DFT results

tetragonal Nb2AsPO10 [P-4m2, No. 115] | MACE-MPA-0 (machine-learned potential) | unit cell volume 186.7 Å³ | number of formula units Z 1
trigonal Cu2Zn8S9 [P3m1, No. 156] | r²SCAN | cell volume (19 atoms) 361.0 Å³
cubic Ti2C | SevenNet-0 (machine-learned potential) | unit-cell volume (48 atoms) 643.7 Å³
YHBrI [P63mc] | HSE06+D3 | unit-cell volume (Z = 2) 198.6 Å³